Simulation summary

SrSnGe [P-6m2] was studied in PBE, where its unit cell volume (Z = 1) equals 91.01 Å³.
Within r2SCAN+U, K2CrO3 [C2/c] is found to have a unit cell volume (24 atoms) of 367.9 Å³.
Within PET-OMat-S (machine-learned potential), Co4Rh [I4/m] is found to have a conventional cell volume (10 atoms) of 116.7 Å³.
Within PET-OMat-S (machine-learned potential), RuMoSiGe [Pmm2] is found to have a unit cell volume of 168.6 Å³ and a number of formula units Z of 3.